Q: What does r²SCAN+rVV10 give for HgCd2Se3 [Cc, #9]?
A: The nearest neighbours (Cd–Se) is 2.64 Å and the nearest neighbours (Hg–Se) is 2.66 Å.

Task: estimate the r²SCAN+rVV10 result for K2CeSbSe4 [P2/m, #10].
Answer: nearest neighbours (Sb–Se) 2.90 Å, nearest neighbours (Ce–Se) 2.97 Å and nearest neighbours (K–Se) 3.27 Å

Q: What does DFT-r2SCAN give for SrTeO4 [P2/c, #13]?
A: The nearest neighbours (Te–O) is 1.84 Å and the nearest neighbours (Sr–O) is 2.45 Å.

Q: What does r²SCAN+U give for attakolite (CaMnAl4SiO3(PO4)3(OH)5)?
A: The nearest neighbours (H–O) is 0.97 Å, the nearest neighbours (P–O) is 1.52 Å, the nearest neighbours (Si–O) is 1.63 Å, the nearest neighbours (Al–O) is 1.82 Å, the nearest neighbours (Mn–O) is 2.11 Å and the nearest neighbours (Ca–O) is 2.44 Å.

Task: estimate the DFT-r2SCAN result for Sr2ZrPt7Ge3 [I-4m2, #119].
Answer: nearest neighbours (Pt–Ge) 2.47 Å, nearest neighbours (Pt–Pt) 2.85 Å, nearest neighbours (Zr–Pt) 2.85 Å and nearest neighbours (Sr–Pt) 3.12 Å

Q: What does r²SCAN+rVV10 give for Cs3La2PuTe6 [C2/m, #12]?
A: The nearest neighbours (Pu–Te) is 3.17 Å, the nearest neighbours (La–Te) is 3.24 Å and the nearest neighbours (Cs–Te) is 3.80 Å.

Q: What does DFT-r2SCAN give for Ni2AuSe4 [P-1, #2]?
A: The nearest neighbours (Ni–Se) is 2.30 Å and the nearest neighbours (Au–Se) is 2.53 Å.

Q: What does r²SCAN+rVV10 give for Na3Ho2ScSe6 [C2/m, #12]?
A: The nearest neighbours (Sc–Se) is 2.74 Å, the nearest neighbours (Ho–Se) is 2.83 Å and the nearest neighbours (Na–Se) is 2.95 Å.